Computed values

Q: What does PBEsol+D3 give for β-tin Si?
A: The unit cell volume is 59.62 Å³, the number of atoms in the cell is 4 and the volume per atom is 14.91 Å³.

Task: estimate the r2SCAN+rVV10 result for Ca2MoSe3 (P-1, triclinic).
Answer: unit cell volume 879.8 Å³, number of atoms in the cell 36 and volume per atom 24.44 Å³

Task: estimate the r2SCAN+rVV10 result for CeTi2O6 (C2/m, monoclinic).
Answer: unit cell volume 221.8 Å³, number of atoms in the cell 18 and volume per atom 12.32 Å³

Q: What does PBEsol give for TaWRu4Ag2 (C2/m, monoclinic)?
A: The unit cell volume is 234.8 Å³ and the number of formula units Z is 2.

Task: estimate the PBEsol result for Sc4TiN5 (I4/m, tetragonal).
Answer: unit cell volume 213.4 Å³ and number of atoms in the cell 20

Q: What does PBE give for Sc5AlN6 (P31m, trigonal)?
A: The unit cell volume is 155.8 Å³, the number of formula units Z is 1 and the volume per atom is 12.98 Å³.

Task: estimate the rVV10 result for CdPbSe2 (P4/mmm, tetragonal).
Answer: unit cell volume 110.2 Å³ and number of atoms in the cell 4

Q: What does PBEsol give for SrIn2I4 (C2/m, monoclinic)?
A: The unit cell volume (14 atoms) is 575.0 Å³ and the volume per atom is 41.07 Å³.

Task: estimate the r2SCAN result for trirutile ZnTa2O6.
Answer: unit cell volume (Z = 2) 207.4 Å³

Q: What does PBEsol give for double perovskite LiBa2O6I?
A: The unit cell volume (40 atoms) is 539.4 Å³.

Q: What does r2SCAN give for K4Mn3H2S6 (C2, monoclinic)?
A: The unit cell volume (Z = 2) is 662.7 Å³ and the volume per atom is 22.09 Å³.

Task: estimate the MACE-MPA-0 (machine-learned potential) result for Mn2NiGa3 (P4/mmm, tetragonal).
Answer: unit cell volume 80.42 Å³ and number of atoms in the cell 6